Calculated properties

Cs3PaPu2Se6 [C2/m, No. 12]
functional: r2SCAN+rVV10
Pa magnetic moment: 1.09 Bohr magnetons
Pu magnetic moment: 5.10 Bohr magnetons

Ca3Au2Zn2As4 [P-3m1, No. 164]
functional: r²SCAN
arsenic 4p occupation number per atom: 4.6
arsenic 4p band centre (filled states only, Fermi level at zero): -3.45 eV

Mn3CoB4(012) [Pm, No. 6]
functional: r²SCAN
γ_surf: 2.12 J/m²

FrCe2Br8 [P-1]
functional: r2SCAN+U
dNN(Ce–Br): 2.75 Å
dNN(Fr–Br): 3.71 Å

ordered Ga0.25Al0.75P [P-43m, No. 215]
functional: r²SCAN
formation enthalpy: -0.69 eV atom⁻¹

monolayer phosphorene stacked on monolayer HfNI
functional: HSE06 with r2SCAN's spin-orbit shift
computed Eg(bottom layer): 1.37 eV
computed Eg(top layer): 1.55 eV

KWCl6 [C2/c, No. 15]
functional: r2SCAN+U+rVV10
potassium electric field gradient (Vzz): 0.56 ×10²¹ V/m²
electric field gradient asymmetry η at the potassium nucleus: 0.54
absolute value of the nuclear quadrupole coupling constant of potassium: 0.819 MHz
max. NQR freq. (K): 0.429 MHz
tungsten electric field gradient (Vzz): 27.2 ×10²¹ V/m²
electric field gradient asymmetry η at the tungsten nucleus: 0.63

CuAsTeO6 [P-31c, No. 163]
functional: HSE06
computed direct band gap: 0.30 eV
computed band gap with SOC: 0.28 eV
computed Eg^dir (with SOC): 0.28 eV